At the HSE06 + spin-orbit coupling level, conduction-band electrons in monoclinic CdC4N2H4Cl2 in C2/m shows a Seebeck coefficient at 600 K (doping 1e+18 per cm³) of -656 μV/K, a Seebeck coefficient at 600 K (doping 1e+19 per cm³) of -458 μV/K, a Seebeck coefficient at 600 K (doping 1e+20 per cm³) of -264 μV/K and a Seebeck coefficient at 600 K (doping 1e+21 per cm³) of -93 μV/K. At the r2SCAN level, ZrTi4Mn5 in P4/mmm shows a wavelength (dip in reflectance) of 550 nm and a reflectance (dip in reflectance) of 43 %. According to HSE06 + spin-orbit coupling, beta-magnesium silver antimonide has a undoped Seebeck coefficient (a, 300 K) of 10 μV/K, a undoped Seebeck coefficient (a, 600 K) of 19 μV/K, a undoped Seebeck coefficient (a, 900 K) of 25 μV/K, a undoped Seebeck coefficient (c, 300 K) of -2 μV/K, a undoped Seebeck coefficient (c, 600 K) of -5 μV/K and a undoped Seebeck coefficient (c, 900 K) of -8 μV/K. At the r2SCAN level, rhombohedral Sc3Ni8Ir in R3m shows a sizes of spin moments (with spin-orbit coupling, Ir) of 0.42 μB and a net spin moment (with spin-orbit coupling) of 2.57 μB per formula unit. At the r2SCAN level, orthorhombic Ru5AuAl6 in Immm shows a formation energy of -0.74 eV per atom. According to r2SCAN, trigonal CsRu(PO4)2 in P-3 has an electrons per atom (filled shells, Cs 5p) of 6.0, a band centre from the valence band top (filled shells, Cs 5p) of -5.64 eV, an electrons per atom (filled shells, Ru 4d) of 5.6, a band centre from the valence band top (filled shells, Ru 4d) of -4.37 eV, an electrons per atom (filled shells, P 3p) of 1.1 and a band centre from the valence band top (filled shells, P 3p) of -5.33 eV. At the HSE12 level, triclinic Lu3CuO6 in P-1 (remark: without LO-TO splitting) shows a highest zone-center phonon of 669 cm⁻¹. At the r²SCAN+rVV10 level, cubic BaCa2F in Fd-3m shows a volume of 38.2 Å³ per atom. At the r2SCAN level, monoclinic BaPd3P2 in C2/m shows a field gradient Vzz (Ba) of -8.72 ×10²¹ V/m², a field gradient's asymmetry (Ba) of 0.16, a quadrupole coupling size (Ba) of 49.8 MHz and a highest NQR line (Ba) of 25.0 MHz. At the r²SCAN+rVV10 level, monoclinic SrAs2O4 in C2 (remark: elastically unstable) shows an elastic constant (C11) of 34.4 GPa, an elastic constant (C12) of 11.0 GPa, an elastic constant (C13) of 9.6 GPa, an elastic constant (C22) of 80.4 GPa, an elastic constant (C23) of 11.2 GPa and an elastic constant (C33) of 24.4 GPa. According to r2SCAN, a neutral vacancy on the Ga sublattice (VGa) in monoclinic LaAu11Ga in C2/m (Ga-rich regime) has a formation energy of 0.79 eV. According to r²SCAN+rVV10, C18H12N2NiO4 in C2/m has an electrons per atom (filled shells, N 2p) of 3.4, a band centre from the valence band top (filled shells, N 2p) of -5.02 eV, an electrons per atom (filled shells, H 1s) of 0.7, a band centre from the valence band top (filled shells, H 1s) of -6.44 eV, an electrons per atom (filled shells, Ni 3d) of 8.2 and a band centre from the valence band top (filled shells, Ni 3d) of -1.50 eV. At the r2SCAN level, SrAcScO4 in I4mm shows an electrons per atom (filled shells, Sc 3d) of 1.2, a band centre from the valence band top (filled shells, Sc 3d) of -2.22 eV, an electrons per atom (filled shells, Ac 6d) of 1.1, a band centre from the valence band top (filled shells, Ac 6d) of -1.86 eV, an electrons per atom (filled shells, Ac 5f) of 0.4 and a band centre from the valence band top (filled shells, Ac 5f) of -1.36 eV. According to HSE06, monoclinic ordered Li2Te0.5Se0.5S2 in C2/m has a formation energy of -0.71 eV per atom. According to r2SCAN, Sc6TeO12 in R-3 (remark: without LO-TO splitting) has a highest zone-center phonon of 756 cm⁻¹. According to r2SCAN, hexagonal LaFe2Al9 in P6/mmm has a shear modulus of 57.7 GPa, a Young's modulus of 143 GPa, a Poisson ratio of 0.24, a density of 3.94 g/cm³, a hydrostatic bulk modulus of 92.6 GPa and a universal anisotropy index of 0.41. According to r²SCAN+rVV10, ZrH2 (101) covered by Ru (10-10) has a work of separation of 3.84 J/m², a shortest distance across of 1.77 Å and a contact potential of 1.08 eV. At the r²SCAN+rVV10 level, rhombohedral Tl3InSn3S8 in R-3m shows a field gradient Vzz (Tl) of -13.5 ×10²¹ V/m², a field gradient's asymmetry (Tl) of 0.12, a field gradient Vzz (In) of 0.78 ×10²¹ V/m², a field gradient's asymmetry (In) of 0.00, a quadrupole coupling size (In) of 14.5 MHz and a highest NQR line (In) of 2.42 MHz. According to PBEsol, BaCuZnGa in R3m has a formation energy of -0.24 eV per atom. At the r²SCAN+rVV10 with HSE06 band edges level, a S-on-Cl substitution (SCl) in triclinic CdCON2H4Cl2 in P-1 (crystallographic site 2i, (x, y, z) = (0.19, 0.69, 0.99)) shows a transition level above valence band (+1/0) of 0.53 eV, a transition level below conduction band (+1/0) of 4.73 eV, a transition level above valence band (0/-1) of 1.66 eV and a transition level below conduction band (0/-1) of 3.60 eV. At the r²SCAN+rVV10 level, rhombohedral Rb3Pa3US8 in R-3m shows a site moments (Pa) of 1.15 μB and a site moments (U) of 2.45 μB. At the r2SCAN level, tetragonal BeZnGe2As4 in I-42m shows an electrons per atom (filled shells, Zn 3d) of 10, a band centre from the valence band top (filled shells, Zn 3d) of -7.04 eV, an electrons per atom (filled shells, Ge 4s) of 1.3, a band centre from the valence band top (filled shells, Ge 4s) of -9.45 eV, an electrons per atom (filled shells, Ge 4p) of 2.4 and an electrons per atom (filled shells, As 4s) of 1.5. According to HSE06, tetragonal calcium metatantalate in P4/mmm has a calculated band gap of 3.52 eV. In experiments on CaTa2O6 (phase not stated), the band gap is 4.0 eV. According to r2SCAN, tetragonal AgAlSiSe4 in I-4 has a volume of 24.8 Å³ per atom.